Computed values

compound  space group  system  functional  remark  result
trigonal SSe₇Sn₃Ti  P3m1  substitutional N impurity at the Se site (site 4 of 7), 1-in-28 replacement  BEEF-vdW  -  cell spin magnetic moment 0.933 Bohr magnetons; highest spin moment of any atom 0.545 Bohr magnetons
alpha-quartz SiO2  P3221  Na substituting for Si, 11.1% Na  r2SCAN+D3(BJ)-ATM  doubtful: the cells may differ in a second way, such as a distortion that only some of them made, so their differences needn't come from the stated change  cell spin magnetic moment 1 Bohr magnetons; highest spin moment of any atom 0.405 Bohr magnetons
chalcopyrite BCuSe₂  -  substitutional Al impurity at the Cu site, 1-in-10 replacement  optB86b-vdW  doubtful: the moment doesn't fit the electron count, so bands are partly filled on this k-mesh  cell spin magnetic moment 0.784 Bohr magnetons; highest spin moment of any atom 0.083 Bohr magnetons
ZnTe2V2O10  P-1  neutral O vacancy (site 1 of 5), 30-atom cell  DFT (PBEsol)  -  cell spin magnetic moment 2 Bohr magnetons
ilmenite NiTiO3  R-3  Lu substituting for Ti, 1 in 8  TASK  not the ground state  cell spin magnetic moment 17 Bohr magnetons; highest spin moment of any atom 1.741 Bohr magnetons
Cu2ZnSiS4  Pmn21  Sc substituting for Zn, 1 in 4  mBEEF  -  cell spin magnetic moment 1 Bohr magnetons; highest spin moment of any atom 0.669 Bohr magnetons
trigonal cesium nitrite (CsNO₂)  P3₁21  substitutional Ge impurity at the N site, dopant: Ge, 5.56%  optPBE-vdW  -  cell spin magnetic moment 1 Bohr magnetons; highest spin moment of any atom 0.222 Bohr magnetons
Fr2AgGaF6  Fm-3m  neutral F vacancy, 30-atom cell  DFT (PBEsol)  doubtful  cell spin magnetic moment 0.111 Bohr magnetons; highest spin moment of any atom 0.025 Bohr magnetons